Calculated properties

| Formula | Symmetry | Case | Method | δ(Sb) relative to InSb [mm/s] | Quadrupolar coupling constant at the Sb nucleus [mm/s] | Principal EFG component Vzz at the Sb site [×10²¹ V/m²] | Antimony electric field gradient (EFG) asymmetry parameter |
|---|---|---|---|---|---|---|---|
| ThLi₂Sb₂ | P-3m1, #164 | Sb-121 Moessbauer spectrometry | r2SCAN+rVV10 | 1.37 | -0.51 | 1.17 | 0.00 |
| Na₂KSbI₆ | R3, #146 | Sb-121 Moessbauer spectrometry | r2SCAN+rVV10 | -8.55 | 0.18 | -0.40 | 0.00 |
| Ba5SiSb2 | Pnma | 121Sb Mössbauer spectrum | r2SCAN+rVV10 | 1.18 | -1.94 | 4.42 | 0.86 |
| AlSr₂SbTe₅ | Cmc2₁, #36 | Sb-121 Moessbauer spectrometry | r2SCAN+rVV10 | -6.70 | 2.85 | -6.51 | 0.15 |
| SnNa₈Sb₄ | Fd-3m, #227 | Sb-121 Moessbauer spectrometry | r2SCAN+rVV10 | 0.66 | -14.46 | 33.0 | 0.00 |
| La₆Sb₂PTe₃ | C2/m, #12 | Sb-121 Moessbauer spectrometry | r2SCAN+rVV10 | 1.18 | -0.75 | 1.71 | 0.27 |
| BaAg2SbTe4 | I222 | 121Sb Mössbauer spectrum | r2SCAN+rVV10 | -4.76 | -0.59 | 1.34 | 0.23 |
| Zr₁₀Si₃Sb₃ | P-62m, #189 | Sb-121 Moessbauer spectrometry | DFT (r2SCAN) | 2.17 | -4.60 | 10.5 | 0.97 |
| In₃SbTe₆ | P2₁/m, #11 | Sb-121 Moessbauer spectrometry | r2SCAN+rVV10 | -5.10 | 7.20 | -16.4 | 0.06 |
| Zn₃Ba₂Sb₂O₂ | I4/mmm, #139 | Sb-121 Moessbauer spectrometry | DFT (r2SCAN) | 0.92 | -2.39 | 5.46 | 0.00 |
| Li3Ca3Bi2Sb | P-62m | 121Sb Mössbauer spectrum | r2SCAN+rVV10 | 1.65 | 1.08 | -2.47 | 0.00 |
| Ba3GaSb | C2/m | 121Sb Mössbauer spectrum | r2SCAN+rVV10 | 1.04 | -1.71 | 3.90 | 0.25 |
| CoSbSe | P2₁3, #198 | Sb-121 Moessbauer spectrometry | DFT (r2SCAN) | -0.91 | -17.06 | 38.9 | 0.00 |
| Y₆SbP₃S₂ | C2/m, #12 | Sb-121 Moessbauer spectrometry | DFT (r2SCAN) | 1.49 | -0.82 | 1.87 | 0.39 |
| SnLa₅Sb₄ | I4/m, #87 | Sb-121 Moessbauer spectrometry | r2SCAN+rVV10 | 0.93 | -0.33 | 0.75 | 0.02 |
| GaPd₅Sb | P4/mmm, #123 | Sb-121 Moessbauer spectrometry | DFT (r2SCAN) | 1.97 | 3.27 | -7.46 | 0.00 |
| LaCoSb | Cmcm | 121Sb Mössbauer spectrum | DFT (r2SCAN) | 2.10 | -0.50 | 1.14 | 0.70 |
| CrSbS | P2₁3, #198 | Sb-121 Moessbauer spectrometry | DFT (r2SCAN) | -0.75 | -25.27 | 57.6 | 0.00 |
| BiSb | R3m | 121Sb Mössbauer spectrum | r2SCAN+rVV10 | -2.01 | 2.47 | -5.62 | 0.00 |
| CaPd3Sb | Imma | 121Sb Mössbauer spectrum | DFT (r2SCAN) | 1.74 | -5.42 | 12.4 | 0.17 |
| Bi₃SbTe₂ | C2/c, #15 | Sb-121 Moessbauer spectrometry | r2SCAN+rVV10 | -1.71 | -2.20 | 5.03 | 0.62 |
| Ag₇SbTe₆ | R3, #146 | Sb-121 Moessbauer spectrometry | r2SCAN+rVV10 | -5.26 | -0.39 | 0.89 | 0.00 |
| AuZr₃Hf₃Sb₂ | P-62m, #189 | Sb-121 Moessbauer spectrometry | DFT (r2SCAN) | 2.32 | -0.64 | 1.45 | 0.00 |
| CuNi₄Sb | C2/m, #12 | Sb-121 Moessbauer spectrometry | DFT (r2SCAN) | 3.16 | -3.23 | 7.36 | 0.45 |
| VSnSbO₆ | P4₂nm, #102 | Sb-121 Moessbauer spectrometry | DFT (r2SCAN) | 7.85 | -1.98 | 4.52 | 0.60 |
| KLi2SbS4 | I-42m | 121Sb Mössbauer spectrum | DFT (r2SCAN) | 2.67 | 0.37 | -0.84 | 0.00 |
| VTa₂Sb | Ama2, #40 | Sb-121 Moessbauer spectrometry | DFT (r2SCAN) | 3.71 | 1.10 | -2.51 | 0.83 |
| WCdSbO₆ | P4₂nm, #102 | Sb-121 Moessbauer spectrometry | DFT (r2SCAN) | 6.64 | 4.94 | -11.3 | 0.57 |
| Bi₃SbSe₆ | P2₁/m, #11 | Sb-121 Moessbauer spectrometry | r2SCAN+rVV10 | -5.84 | 6.85 | -15.6 | 0.14 |